{"formula": "rhombohedral F6MgPt", "sg": "R-3, rhombohedral", "case": "at T = 300 K", "xc": "r2SCAN", "cutoff frequency for 50% of the phonon heat transport in 100 nm grains [cm⁻¹]": 70, "cutoff frequency for 90% of the phonon heat transport in 100 nm grains [cm⁻¹]": 224}
{"formula": "monoclinic Rb3SmTb2Te6", "sg": "C2/m, monoclinic", "xc": "r2SCAN+rVV10", "effective electron mass in the a direction [m0]": 0.42, "electron effective mass along b [m0]": 0.42, "out-of-plane (⊥ ab) electron effective mass m* [m0]": 0.72}
{"formula": "tetragonal Au4Mg5Ni", "sg": "P4/mmm, tetragonal", "xc": "r2SCAN", "3d orbital population per Ni atom (occupied states)": 9.1, "occupied Ni 3d band center relative to the Fermi level [eV]": -1.43, "5d orbital population per Au atom (occupied states)": 9.8, "occupied Au 5d band center relative to the Fermi level [eV]": -5.14}
{"formula": "monoclinic F8MgY2", "sg": "C2/m, monoclinic", "case": "-1.5% uniaxial deformation along [010]", "xc": "r2SCAN+D3(BJ)-ATM", "static relative permittivity": 8.0}